Formula & Space group & Method & Result & expt. \\
\hline
InLa$_3$S$_6$ & P2$_1$2$_1$2 & r2SCAN & largest electro-optic tensor element r$_{ij}$ 1.27 pm/V; (n³r)_max 23.6 pm/V; maximum electro-optic figure of merit n³r/ε (ε along the field) 1.16 pm/V & - \\
MgZnSe2 & P-4m2 & r2SCAN and r2SCAN+rVV10 & largest electro-optic tensor element r$_{ij}$ 1.44 pm/V; (n³r)_max 17.2 pm/V; maximum electro-optic figure of merit n³r/ε (ε along the field) 2.18 pm/V & - \\
Y$_4$Na$_5$Si$_4$O$_{16}$F & I$\bar{4}$ & r2SCAN & largest electro-optic tensor element r$_{ij}$ 0.34 pm/V; (n³r)_max 1.74 pm/V; maximum electro-optic figure of merit n³r/ε (ε along the field) 0.14 pm/V & - \\
HfOSe & P2$_1$3 & r2SCAN & largest electro-optic tensor element r$_{ij}$ 3.15 pm/V; (n³r)_max 65.4 pm/V; maximum electro-optic figure of merit n³r/ε (ε along the field) 3.88 pm/V; refractive index n 2.749 & - \\
Na$_2$GeO$_3$ & Cmc2$_1$ & r2SCAN & largest electro-optic tensor element r$_{ij}$ 1.01 pm/V; (n³r)_max 4.28 pm/V; maximum electro-optic figure of merit n³r/ε (ε along the field) 0.58 pm/V & - \\
cubic BP & - & r2SCAN & largest electro-optic tensor element r$_{ij}$ 0.43 pm/V; (n³r)_max 11.1 pm/V; maximum electro-optic figure of merit n³r/ε (ε along the field) 1.25 pm/V; refractive index n 2.957 & refractive index 3.1 (zincblende, visible range) \\
RuTaAs & F$\bar{4}$3m & r2SCAN & largest electro-optic tensor element r$_{ij}$ 0.85 pm/V; (n³r)_max 65.0 pm/V; maximum electro-optic figure of merit n³r/ε (ε along the field) 2.24 pm/V; refractive index n 4.239 & - \\
NbTaLi$_2$O$_6$ & P4mm & r2SCAN & largest electro-optic tensor element r$_{ij}$ 19.7 pm/V; (n³r)_max 163 pm/V; maximum electro-optic figure of merit n³r/ε (ε along the field) 8.18 pm/V & - \\
KIO2F2 & Pca21 & r2SCAN & largest electro-optic tensor element r$_{ij}$ 6.93 pm/V; (n³r)_max 29.7 pm/V; maximum electro-optic figure of merit n³r/ε (ε along the field) 5.38 pm/V & - \\
BaB$_4$O$_7$ & Pmn2$_1$ & r2SCAN & largest electro-optic tensor element r$_{ij}$ 0.73 pm/V; (n³r)_max 4.09 pm/V; maximum electro-optic figure of merit n³r/ε (ε along the field) 0.43 pm/V & - \\
CsGeB$_3$O$_7$ & Pna2$_1$ & r2SCAN & largest electro-optic tensor element r$_{ij}$ 1.60 pm/V; (n³r)_max 6.68 pm/V; maximum electro-optic figure of merit n³r/ε (ε along the field) 1.25 pm/V & - \\
Ca4O(PO4)2 & P21 & r2SCAN & largest electro-optic tensor element r$_{ij}$ 0.62 pm/V; (n³r)_max 2.96 pm/V; maximum electro-optic figure of merit n³r/ε (ε along the field) 0.27 pm/V & - \\
Al$_5$CuSe$_8$ & C2 & r2SCAN & largest electro-optic tensor element r$_{ij}$ 1.75 pm/V; (n³r)_max 25.2 pm/V; maximum electro-optic figure of merit n³r/ε (ε along the field) 3.00 pm/V & - \\
ZnMg$_2$TeO$_6$ & R3 & r2SCAN & largest electro-optic tensor element r$_{ij}$ 3.86 pm/V; (n³r)_max 26.4 pm/V; maximum electro-optic figure of merit n³r/ε (ε along the field) 1.64 pm/V & - \\
SrGeSe2 & Pmc21 & r2SCAN and r2SCAN+rVV10 & largest electro-optic tensor element r$_{ij}$ 5.78 pm/V; (n³r)_max 177 pm/V; maximum electro-optic figure of merit n³r/ε (ε along the field) 7.62 pm/V & - \\
Y$_3$Si$_6$N$_{11}$ & P4bm & r2SCAN & largest electro-optic tensor element r$_{ij}$ 1.92 pm/V; (n³r)_max 20.8 pm/V; maximum electro-optic figure of merit n³r/ε (ε along the field) 1.91 pm/V & - \\
MoN$_2$ & P$\bar{6}$m2 & r2SCAN & largest electro-optic tensor element r$_{ij}$ 0.59 pm/V; (n³r)_max 37.4 pm/V; maximum electro-optic figure of merit n³r/ε (ε along the field) 2.36 pm/V & - \\
Zr2Pt2AlBi & I-42d & r2SCAN & largest electro-optic tensor element r$_{ij}$ 0.94 pm/V; (n³r)_max 68.1 pm/V; maximum electro-optic figure of merit n³r/ε (ε along the field) 3.12 pm/V & - \\
Al$_5$AgSe$_8$ & P$\bar{4}$2m & r2SCAN and r2SCAN+rVV10 & largest electro-optic tensor element r$_{ij}$ 1.61 pm/V; (n³r)_max 21.6 pm/V; maximum electro-optic figure of merit n³r/ε (ε along the field) 2.70 pm/V & - \\
La$_2$SrTe$_4$ & I$\bar{4}$2d & r2SCAN and r2SCAN+rVV10 & largest electro-optic tensor element r$_{ij}$ 1.13 pm/V; (n³r)_max 31.7 pm/V; maximum electro-optic figure of merit n³r/ε (ε along the field) 1.64 pm/V & - \\
SnGe4O9 & C2 & r2SCAN & largest electro-optic tensor element r$_{ij}$ 17.0 pm/V; (n³r)_max 125 pm/V; maximum electro-optic figure of merit n³r/ε (ε along the field) 4.99 pm/V & - \\
MoS2 & P-6m2 & r2SCAN and r2SCAN+rVV10 & largest electro-optic tensor element r$_{ij}$ 0.03 pm/V; (n³r)_max 1.58 pm/V; maximum electro-optic figure of merit n³r/ε (ε along the field) 0.12 pm/V & - \\
RbLiMoO4 & Cc & r2SCAN & largest electro-optic tensor element r$_{ij}$ 1.67 pm/V; (n³r)_max 6.74 pm/V; maximum electro-optic figure of merit n³r/ε (ε along the field) 1.29 pm/V & - \\
AgNO$_3$ & R3c & r2SCAN & largest electro-optic tensor element r$_{ij}$ 8.58 pm/V; (n³r)_max 64.1 pm/V; maximum electro-optic figure of merit n³r/ε (ε along the field) 8.56 pm/V & - \\